Calculations on AuAlSi2 (space group Cmc2_1) with DFT-r2SCAN yield a mass per unit volume of 6.15 g/cm³, a decomposition energy (negative if stable) of 52 meV atom⁻¹, a cohesive energy of the solid of 4.24 eV atom⁻¹ and a DOS(EF) of 0.10 per eV per atom.

Calculations on a fluorine atom occupying an oxygen lattice site in Ba4SrO5 (space group I4/m) (site 2b, x/a = 0, y/b = 0, z/c = 0.5) with DFT-HSE06 yield a (0/+) CTL above the VBM of 3.49 eV and a (0/+) CTL below the CBM of 0.00 eV.

With DFT-r2SCAN, we obtain for CsNaN4 (space group I41/amd) an ε′(633 nm) of -0.39 and an optical dielectric constant (imaginary part, 633 nm) of 0.12.

With DFT-r2SCAN, we obtain for LaPt3Ga2 (space group P6/mmm) (remark: metallic, and in good metals electrons carry most of the heat) a ratio of bulk modulus to shear modulus of 2.16, a vl of 4.45 km/s, a transverse speed of sound of 2.38 km/s, an average acoustic velocity of 2.66 km/s, a ΘD of 300 K and a minimum phonon thermal conductivity of 0.74 W/(m·K).

Calculations on LiTlHPO3 (space group C2) with r²SCAN+rVV10 yield a C11 of 32.2 GPa, a C12 of 22.0 GPa, a C13 of 22.0 GPa, a C22 of 60.2 GPa, a C23 of 26.0 GPa and a C33 of 59.4 GPa.

Calculations on Sr3Ge2P4 (space group P2_1/c) with r²SCAN+rVV10 yield an E_form of -0.96 eV atom⁻¹.

Calculations on ThCuSb (space group P-6m2) with DFT-HSE06 yield a theoretical band gap in the presence of spin-orbit coupling of 0.00 eV.

Calculations on CsRbCa2As2 (space group P4mm) with DFT-HSE06 yield a mass per unit volume of 3.409 g/cm³, a mean nearest-neighbour (NN) spacing of 3.199 angstrom, a cell parameter a of 5.178 angstrom, a c lattice constant of 8.144 angstrom and a mean distance d_avg of the 4 nearest atoms from the As site of 2.978 angstrom.

With r²SCAN shifted to the HSE06 gap, we obtain for Gd3(BO3)S3 (space group P-1) a n∞ of 2.33, a high-frequency dielectric constant of 5.44, an index of refraction n for 589 nm light of 2.45, a long-wavelength refractive-index anisotropy of 0.057, an optical birefringence at 589 nm of 0.075 and a direct absorption onset at α = 1 μm⁻¹ of 2.90 eV.

With DFT-r2SCAN, we obtain for SrLa2TiO6 (space group C2/m) a mh* (harmonic average over directions) of 1.680 mₑ.

Calculations on CaInF5 (space group C2/c) with DFT-r2SCAN yield a max. phonon frequency of 627 cm^-1, an ωLO,max at Γ of 627 cm^-1, a DOS-weighted average phonon frequency ωav of 246 cm^-1, a θD (from mean phonon frequency) of 473 K, a widest phononic band gap of 33 cm^-1 and an energy of zero-point lattice vibrations of 45.8 meV atom⁻¹.

With DFT-r2SCAN, we obtain for Co6IrPt (space group P-6m2) (remark: metallic, and in good metals electrons carry most of the heat) a ratio of bulk modulus to shear modulus of 2.64, a vl of 5.28 km/s, a transverse speed of sound of 2.65 km/s, an average acoustic velocity of 2.97 km/s, a ΘD of 388 K and a minimum phonon thermal conductivity of 1.1 W/(m·K).

With r²SCAN+rVV10 with HSE06 band edges, we obtain for a lanthanum-on-potassium antisite in potassium lanthanum sulfide (space group R-3m) (at the chemical potential limit most favorable to the defect) (remark: further charges may be stable) a formation energy with the Fermi level at midgap of -1.59 eV.

Calculations on Zr2Mn (space group P-3m1) with DFT-r2SCAN yield a Zr 4d PDOS per atom integrated over occupied states of 3.2, a mean energy of the filled zirconium 4d states measured from the Fermi level of -1.71 eV, a Mn 3d PDOS per atom integrated over occupied states of 5.5 and a mean energy of the filled manganese 3d states measured from the Fermi level of -3.18 eV.

Calculations on a neutral indium vacancy in antiperovskite Sc3InN (under indium-rich conditions) with DFT-r2SCAN yield a ΔEf of 4.54 eV.

Calculations on AgCuCdSiS4 (space group I-4) with mBJ yield an effective mass of electrons of 0.28 mₑ.